DFT results

## Zn3Pd2Ni (P4/mmm)
r²SCAN results
unit cell volume: 78.90 Å³
number of atoms in the cell: 6
volume per atom: 13.15 Å³

## ordered MgSe0.5S0.5 (Pmc21)
rSCAN results
unit cell volume (8 atoms): 194.0 Å³

## CdLi2SiS2Se2 (C2)
HSE06 results
volume of the unit cell (Z = 2): 354.2 Å³
volume per atom: 22.14 Å³

## SnY2CaO (P4/mmm)
LDA results
cell volume V (Z = 1): 101.5 Å³